First-principles data

With PBEsol, we obtain for RbLaIn2Cl6 in R3, no. 146 an εs of 12.1.